triclinic C7H7N2NdO8 (P-1) by r2SCAN+rVV10 → E_exf (unrelaxed layer) 43.3 meV Å⁻², bulk interlayer spacing 6.17 Å, shortest distance between atoms in adjacent layers 1.72 Å